Simulation summary

| Compound | Symmetry | Theory | Result |
|---|---|---|---|
| tetragonal HfAu2 | I4/mmm, no. 139 | PET-OMAD-S (machine-learned potential) | atomic volume 18 Å3/atom |
| Y12Ni6Si | Im-3 | r²SCAN | mean atoms-in-molecules (AIM) charge on Ni -1.86 e; mean atoms-in-molecules (AIM) charge on Si -2.42 e |
| orthorhombic La3Pt4Ga4 | Immm, no. 71 | r²SCAN | 450 nm reflectance 47 %; 550 nm reflectance 49 %; 633 nm reflectance 53 %; 650 nm reflectance 55 % |
| triclinic Sr4La2Bi2Mg3NiTa2Sb2O24 | P-1, no. 2 | r2SCANh | calculated band gap Eg 4.5 eV |